DFT results

* YGaSc3N5 (Cm, #8): DFT-LDA (remark: doubtful: it includes the strain energy of another functional's geometry) mixing energy relative to Y2Sc3N5 and Ga2Sc3N5 in the C2/m structure 33.92 meV per atom